Calculated properties

formula, space group, functional, result
Cd3 Cs2 Te4, "Ibam, orthorhombic", revPBE+D3, cell volume V 1355 Å³; number of formula units Z 4
Ag2ScF5, Immm, optPBE-vdW, unit cell volume (16 atoms) 244.2 Å³; volume per atom 15.26 Å³
Fe1 Os3 Ta12, "I4/mmm, tetragonal", r2SCAN, unit-cell volume 538.7 Å³; number of formula units Z 2
Pd3Pb, Pm-3m, r2SCAN, cell volume (Z = 1) 67.48 Å³; volume per atom 16.87 Å³
Ca4 Pt1, "P2/m, monoclinic", r2SCAN, unit-cell volume (5 atoms) 184.6 Å³; volume per atom 36.92 Å³
Bi1 Cs1 O3, "Pm3̄m, cubic", PW91, unit cell volume 85.49 Å³; number of formula units Z 1; volume per atom 17.10 Å³
Ag2 Pb1 S2 Te2 Zn1, "Fmm2, orthorhombic", LDA, cell volume (32 atoms) 839.1 Å³
C₁₄H₂₄Sn₂, "C2/m, monoclinic", r2SCAN+D3(BJ), volume of the conventional unit cell 847.7 Å³; number of atoms in the cell 80
Na3 O3 Y1, "Pm3̄m, cubic", r2SCAN, volume of the conventional unit cell 100.0 Å³; number of formula units Z 1
Fe1 Ir5, "Cmmm, orthorhombic", r2SCAN, unit cell volume (Z = 2) 167.4 Å³
LuCrO4, I41/a, r2SCAN, conventional cell volume 269.5 Å³; number of atoms in the cell 24
TiIrCu4, F-43m, PET-OMat-S (machine-learned potential), unit cell volume 307.0 Å³; number of atoms in the cell 24
Cd3 S1 Te5 Zn3, "Pmmm, orthorhombic", PBE, cell volume V (Z = 1) 303.1 Å³
Ge6 Pu4 Ru7, "Im3̄m, cubic", r2SCAN, unit cell volume 581.7 Å³; number of atoms in the cell 34
As2 Ca6 N1 O1, "P4/mmm, tetragonal", r2SCAN, unit-cell volume (Z = 1) 208.2 Å³
S4 V1 W1, "Cmm2, orthorhombic", rev-vdW-DF2, volume of the conventional unit cell 210.7 Å³; number of formula units Z 2
Al4 Co1 Ni1, "R3̄m, rhombohedral", PBE, conventional cell volume (hexagonal axes) 273.6 Å³; number of atoms in the cell 18; volume per atom 15.20 Å³
HfTiTe4, P2/m, r2SCAN+D3(BJ), conventional cell volume 173.1 Å³; number of formula units Z 1
Ca1 Cu2 Mn1 O6, "C2/m, monoclinic", r2SCAN+U, conventional cell volume (Z = 2) 236.8 Å³
V2Si4O11, P-1, HSE06, cell volume 398.8 Å³; number of formula units Z 2
Ge1 Ni1 Si1, "P6₃/mmc, hexagonal", LDA, cell volume V (6 atoms) 79.98 Å³; volume per atom 13.33 Å³
LaInSe2, R3m, PBEsol, unit cell volume (hexagonal axes) 366.5 Å³; number of atoms in the cell 12; volume per atom 30.54 Å³
Te2P2Se, C2/m, r2SCAN+D3(BJ), volume of the conventional unit cell 242.3 Å³; number of formula units Z 2
Se6 Sn2 Te1, "C2/m, monoclinic", PET-OMat-S+D3(BJ) (machine-learned potential), unit-cell volume (Z = 2) 469.3 Å³